Calculated properties

crystal & space group & functional & shear modulus [GPa] & Young's modulus [GPa] \\
\hline
Sc₄C₂S & R3̄m, no. 166 & r2SCAN meta-GGA & 63 & 155 \\